Calculated properties

compound & symmetry & case & method & remark & result \\
\hline
rhombohedral KRhS$_{2}$ & R$\bar{3}$m & - & r²SCAN & doubtful: the gap is so narrow that the bands may be inverted & reciprocal of the direction-averaged inverse hole effective mass 1.454 m0 \\
rhombohedral CdAl$_{4}$As$_{4}$Se & R3m & - & r²SCAN-L & - & reciprocal of the direction-averaged inverse hole effective mass 0.310 m0 \\
trigonal YScInN$_{3}$ & P3m1 & - & GGA-PBEsol & doubtful & reciprocal of the direction-averaged inverse hole effective mass 0.412 m0 \\
monoclinic SnPbSi$_{4}$Ge$_{6}$ & C2 & - & GLLB-SC & - & reciprocal of the direction-averaged inverse hole effective mass 0.095 m0 \\
trigonal Be$_{4}$Zn$_{4}$S$_{5}$Se$_{3}$ & P3m1 & - & SCAN+rVV10 & - & reciprocal of the direction-averaged inverse hole effective mass 0.453 m0 \\
rhombohedral LiVSe$_{2}$ & R3m & +1.5% biaxial strain in (0001), no Poisson relaxation & GGA-PBEsol & - & reciprocal of the direction-averaged inverse hole effective mass 1.222 m0; ΔE vs. the undeformed cell 4.397 meV per atom; average in-plane stress (tensile positive) 2.784 GPa \\
triclinic C$_{6}$Al$_{2}$Cl$_{10}$N$_{2}$S$_{4}$ & P$\bar{1}$ & - & rVV10 & - & reciprocal of the direction-averaged inverse hole effective mass 2.651 m0 \\
rhombohedral KRb2Cu3As2 & R-3m, #166 & - & N12 & - & reciprocal of the direction-averaged inverse hole effective mass 1.059 m0 \\
Pb5HgSe3Te3 & P3m1 & - & GGA-PBEsol & - & reciprocal of the direction-averaged inverse hole effective mass 0.316 m0 \\
C6H2B2F2Se4 & P-1 & - & rev-vdW-DF2 & doubtful & reciprocal of the direction-averaged inverse hole effective mass 2.318 m0 \\
monoclinic CsRbHfBr$_{4}$I$_{2}$ & Cm & - & r²SCAN & doubtful & reciprocal of the direction-averaged inverse hole effective mass 1.242 m0 \\
tetragonal lead(II) titanate & - & +2.25% [110]/[001] shear strain & r²SCAN+SOC & - & reciprocal of the direction-averaged inverse hole effective mass 0.544 m0; ΔE vs. the undeformed cell 1.045 meV per atom; shearing stress 1.124 GPa \\
orthorhombic NaB$_{6}$C & Amm2 & (001) in-plane biaxial strain of +3% & rMGGAC & - & reciprocal of the direction-averaged inverse hole effective mass 0.571 m0 \\
tetragonal CsCuBr$_{2}$ & P4/nmm & - & GGA-PBEsol & doubtful & reciprocal of the direction-averaged inverse hole effective mass 1.197 m0 \\
YAP (yttrium monoaluminate) & - & (100) in-plane biaxial strain of +2% & LAK & - & reciprocal of the direction-averaged inverse hole effective mass 1.054 m0 \\
AlGa3Se4F4 & P3m1 & - & rVV10 & - & reciprocal of the direction-averaged inverse hole effective mass 0.503 m0; Hill shear modulus 17.32 GPa; polycrystalline Young's modulus (Hill) 44.22 GPa; single-crystal elastic constant C11 80.39 GPa; single-crystal elastic constant C12 27.01 GPa \\